HfTaN2 (space group P-3m1) was studied in AM05, where its cell volume V equals 44.67 Å³ and its number of formula units Z equals 1.

Within r2SCAN meta-GGA, Sr2AuC (space group Cmcm) is found to have a cell volume (Z = 4) of 404.0 Å³.

Within HSE06 hybrid DFT, KTlF4 (space group P3121) is found to have a unit-cell volume (36 atoms) of 586.1 Å³ and a volume per atom of 16.28 Å³.

BaCa2MgSi2O8 (space group P-3) was studied in DFT-LDA, where its volume of the unit cell (14 atoms) equals 166.4 Å³ and its volume per atom equals 11.89 Å³.

Within r²SCAN+rVV10, Sc5Ti6B10C6 (space group P3m1) is found to have a cell volume of 271.1 Å³ and a number of formula units Z of 1.

Ba2ScGaO4F2 (space group I4/mmm) was studied in DFT (PBEsol), where its unit cell volume equals 274.5 Å³ and its number of atoms in the cell equals 20.

Within DFT (PBEsol), CeMn2Ge2 (space group I4/mmm) is found to have a unit cell volume (10 atoms) of 165.3 Å³.

Within DFT (PBEsol), Ba2YTaF12 (space group C222) is found to have a volume of the conventional unit cell (32 atoms) of 490.6 Å³ and a volume per atom of 15.33 Å³.